With Boltzmann equation in PBEsol, we obtain for ZnGa2GeN4 [I-42m] (temperature: 300) a mean lattice thermal conductivity at 300 K by the Boltzmann equation in PBEsol of 88.27 W/(m K), a lattice thermal conductivity in its worst direction at 300 K by the Boltzmann equation in PBEsol of 87.12 W/(m K), a ratio of the best direction's lattice thermal conductivity to the worst's at 300 K by the Boltzmann equation in PBEsol of 1.04, a mean width of the phonons, as a share of their frequency, at 300 K by the Boltzmann equation in PBEsol of 0.38 % and a share of the lattice thermal conductivity that is tunnelling between modes at 300 K by the Boltzmann equation in PBEsol of 0.26 %. With r2SCAN+rVV10, we obtain for MoSe3SBr [P-1] a mean electron effective mass of 0.78 electron masses. With r2SCAN+rVV10, we obtain for C12H6N4O2S2 [P2_1/c] an electrons per atom (filled shells, C 2p) of 2.5, a band centre from the valence band top (filled shells, C 2p) of -5.22 eV, an electrons per atom (filled shells, H 1s) of 0.7, a band centre from the valence band top (filled shells, H 1s) of -6.48 eV, an electrons per atom (filled shells, O 2p) of 3.9 and a band centre from the valence band top (filled shells, O 2p) of -6.50 eV. Calculations on Li3Ti4Ni4In3Sn [R3m] with r2SCAN+rVV10 yield a formation energy of -0.4 eV per atom.